Simulation summary

TaRhCu in Imm2 / r2SCAN / interband ε2 averaged over 800–2500 nm: 20
PdPtAg4 in Pmmm / r2SCAN / interband ε2 averaged over 800–2500 nm: 23
RuRhPt2 in R3m / r2SCAN / interband ε2 averaged over 800–2500 nm: 93
CeCm4O10 in I4/mmm / r2SCAN / interband ε2 averaged over 800–2500 nm: 4.6